HSE gives NbKOI₄ (space group C2, No. 5) a calculated minimum direct energy gap of 1.51 eV, a calculated E_g^SOC of 1.40 eV and a calculated minimum direct band gap with spin-orbit coupling of 1.41 eV.
r²SCAN gives GaAuAgSc (space group F4̄3m, No. 216) a DOS at the Fermi level of 0.34 per eV per atom.